hexagonal tungsten bronze-type AlF$_3$
functional: r²SCAN
thermal expansion at 300 K (a): 6.3 ppm/K
thermal expansion at 300 K (b): 11.8 ppm/K
thermal expansion at 300 K (c): 15.2 ppm/K

YNiIn2 (Cmcm)
functional: r²SCAN
thermal expansion at 300 K (a): 13.3 ppm/K
thermal expansion at 300 K (b): 11.3 ppm/K
thermal expansion at 300 K (c): 15.9 ppm/K

TeO3 (R-3c)
functional: r²SCAN
thermal expansion at 300 K (a): 9.3 ppm/K
thermal expansion at 300 K (b): 9.3 ppm/K
thermal expansion at 300 K (c): 4.3 ppm/K

SiO$_2$ (C222$_1$)
functional: r²SCAN
thermal expansion at 300 K (a): 9.8 ppm/K
thermal expansion at 300 K (b): -2.2 ppm/K
thermal expansion at 300 K (c): -12.2 ppm/K
measured: SiO2 (low quartz, P3121): linear thermal expansion coefficient 14 10⁻⁶/K (along c, 273 to 833 K); SiO2 (quartz, P3121): linear thermal expansion coefficient 13 10⁻⁶/K (single crystal, in the basal plane, 298 K)